SbNiF6 in R-3 (at 4.5 GPa) was studied in PBEsol+DMFT, where its computed energy band gap equals 0.00 eV.
Within r2SCAN, the (11-20) facet of hexagonal Hf3O in P6322, hexagonal (13.8 Å thick) is found to have a computed energy band gap of 0.00 eV.
rhombohedral CoSc7Cl12 in R-3, rhombohedral was studied in HSE06, where its computed energy band gap equals 0.65 eV.
anorthite (CAS2) in P-1, triclinic was studied in HSE06, where its computed energy band gap equals 6.72 eV.
orthorhombic ordered Zr0.75Ti0.25Bi in Pmmn, orthorhombic was studied in r2SCAN+rVV10, where its computed energy band gap equals 0.00 eV.
Within HSE06, Dy2CBrCl in P3m1 (remark: 4f levels left out) is found to have a computed energy band gap of 1.49 eV.
rhombohedral LiBi2TaS6 in R3, rhombohedral was studied in HSE06, where its computed energy band gap equals 1.81 eV.
rhombohedral La2PtAl3 in R-3m, rhombohedral (at 0.5 gigapascals) was studied in HSE06, where its computed energy band gap equals 0.00 eV.
When K2Cd3Te4 (phase not stated) is measured, the band gap is 2.26 eV. orthorhombic K2Cd3Te4 in Pnma, orthorhombic was studied in HSE06, where its computed energy band gap equals 2.36 eV.
Within HSE06, a substitutionally disordered alloy of InSb0.378As0.622 in F-43m, cubic is found to have a computed energy band gap of 0.25 eV.
rhombohedral TlIn(BO3)2 in R32, rhombohedral was studied in HSE06, where its computed energy band gap equals 3.05 eV.
Li3RhPa2Se6 in C2/m was studied in HSE06, where its computed energy band gap equals 0.24 eV.
PrMn7O12 in C2/m was studied in HSE06 (remark: 4f levels left out), where its computed energy band gap equals 0.00 eV.
Within HSE06, orthorhombic Na2InCl5 in Cmcm, orthorhombic is found to have a computed energy band gap of 4.24 eV.
As measured, BaTiO3 (tetragonal perovskite) has a band gap of 3.2 eV (approximate value). rhombohedral BaTiO3 in R3m was studied in r2SCAN+rVV10, where its computed energy band gap equals 2.74 eV.
Within an optimally tuned hybrid with spin-orbit coupling, tetragonal AgGa2AsP4 in I-42m, tetragonal is found to have a computed energy band gap of 1.35 eV.
tetragonal NbPd2Pt in I4/mmm, tetragonal was studied in BEEF-vdW, where its computed energy band gap equals 0.00 eV.
Within r2SCAN, tetragonal TiCuAl2 in P4/mmm, tetragonal is found to have a computed energy band gap of 0.00 eV.
tetragonal Cs2K2OI2 in I4/mmm, tetragonal was studied in HLE16, where its computed energy band gap equals 2.94 eV.
orthorhombic NbMo4Si in Amm2, orthorhombic was studied in HSE06, where its computed energy band gap equals 0.00 eV.
In the lab, Ta2Si (I4/mcm) shows a band gap of 0 eV (metallic, no gap). Within r2SCAN, tetragonal ditantalum silicide in I4/mcm, tetragonal is found to have a computed energy band gap of 0.00 eV.
monoclinic Mg2Hg4Se5S in Cm, monoclinic (+0.75% (100) biaxial strain) was studied in r2SCAN+D4, where its computed energy band gap equals 0.68 eV.
WAlSe2S2 in Cmmm was studied in HISS, where its computed energy band gap equals 0.00 eV.
Within GW (G₀W₀@PBE), tetragonal ordered Sc0.75In0.25N in I4/mmm, tetragonal is found to have a computed energy band gap of 1.66 eV.